SrFeOsO6 in No. 149 / r2SCAN+U / fraction of incident sunlight absorbed by an opaque specimen 77 % / visible light transmittance of a 10 nm film 69 % / spectral extent of optical hyperbolicity 0.00 eV / average interband dielectric loss factor ε″ over the 800–2500 nm band 1.7
ZnGeAsP in No. 160 / r²SCAN / fraction of incident sunlight absorbed by an opaque specimen 65 % / visible light transmittance of a 10 nm film 46 % / spectral extent of optical hyperbolicity 0.00 eV / average interband dielectric loss factor ε″ over the 800–2500 nm band 3.2
Na4Zn2SnGe in No. 38 / r²SCAN / fraction of incident sunlight absorbed by an opaque specimen 54 % / visible light transmittance of a 10 nm film 16 % / spectral extent of optical hyperbolicity 0.00 eV / average interband dielectric loss factor ε″ over the 800–2500 nm band 5.4
HfZr2Pd4P4 in No. 6 / r²SCAN / fraction of incident sunlight absorbed by an opaque specimen 50 % / visible light transmittance of a 10 nm film 22 % / spectral extent of optical hyperbolicity 0.00 eV / average interband dielectric loss factor ε″ over the 800–2500 nm band 22
AuTe2Cl in No. 63 / r2SCAN+rVV10 / fraction of incident sunlight absorbed by an opaque specimen 54 % / visible light transmittance of a 10 nm film 27 % / spectral extent of optical hyperbolicity 0.00 eV / average interband dielectric loss factor ε″ over the 800–2500 nm band 14
LiYbBi in Pnma / r2SCAN+rVV10 / fraction of incident sunlight absorbed by an opaque specimen 64 % / visible light transmittance of a 10 nm film 39 % / spectral extent of optical hyperbolicity 0.00 eV / average interband dielectric loss factor ε″ over the 800–2500 nm band 7.7
La2Zn6Si3 in P-62m / r²SCAN / fraction of incident sunlight absorbed by an opaque specimen 43 % / visible light transmittance of a 10 nm film 12 % / spectral extent of optical hyperbolicity 0.00 eV / average interband dielectric loss factor ε″ over the 800–2500 nm band 26